formula, symmetry, system, functional, result
MgNdCo2P2, P-3m1, -, PBEsol, DOS within ~0.2 eV of EF 1.075 states/eV per atom; spin polarisation of the electronic states near the Fermi level 46.32 %; largest local magnetic moment (spin contribution) 3.148 μ_B
Cd2Si, Fm-3m, -, LDA, DOS within ~0.2 eV of EF 0.230 states/eV per atom; Fermi-surface average of vF 9.636 10⁵ m/s; Voigt–Reuss–Hill shear modulus 17.26 GPa; E_Hill 47.82 GPa; second-order elastic constant C11 89.70 GPa; second-order elastic constant C12 59.25 GPa
Ti3S3Se2Te, P3m1, -, HSE06+D3(BJ), DOS within ~0.2 eV of EF 0.143 states/eV per atom
Mg2Au2Ga, Fdd2, -, rev-vdW-DF2, DOS within ~0.2 eV of EF 0.316 states/eV per atom
intermetallic MgZr2Ti, P4/mmm, -, HSE06, DOS within ~0.2 eV of EF 0.601 states/eV per atom
intermetallic CaLa4Ag5, P4/mmm, "(110)-oriented surface, 10.5 Å film", r2SCAN, DOS within ~0.2 eV of EF 0.911 states/eV per atom
calcium nickel nitride, P42/mmc, -, r²SCAN-L, DOS within ~0.2 eV of EF 0.493 states/eV per atom
TaMoAsP, Imm2, "+1.5% uniaxial strain along [100], other dimensions held", PBEsol, "DOS within ~0.2 eV of EF 0.385 states/eV per atom; Fermi-surface average of vF 4.805 10⁵ m/s; ΔE vs. the undeformed cell 3.822 meV atom⁻¹; uniaxial stress (+ tensile, − compressive) 5.270 GPa"
γ-iron disilicide, -, +1.5% biaxial strain in the (111) plane, WC, DOS within ~0.2 eV of EF 0.853 states/eV per atom; Fermi-surface average of vF 4.066 10⁵ m/s
beta-zirconium monosilicide, Cmcm, +0.75% uniaxial strain along [100], r2SCAN, "DOS within ~0.2 eV of EF 0.255 states/eV per atom; Fermi-surface average of vF 5.017 10⁵ m/s; ΔE vs. the undeformed cell 0.530 meV atom⁻¹; uniaxial stress (+ tensile, − compressive) 1.332 GPa"
intermetallic PtAu2, C2/m, -, r²SCAN+SOC, DOS within ~0.2 eV of EF 0.491 states/eV per atom
Al3PAs2, Immm, -, r²SCAN+D4, DOS within ~0.2 eV of EF 0.315 states/eV per atom